Computed values

Ce6SbS12 (R-3) | r2SCAN+rVV10 | energy above hull 48 meV/atom | cohesive energy 5.41 eV/atom | states at Fermi level 1.09 per eV per atom | unenhanced Sommerfeld coefficient 48.6 mJ/(mol K²) | density 4.61 g/cm³ | formation energy with spin-orbit coupling -1.949 eV/atom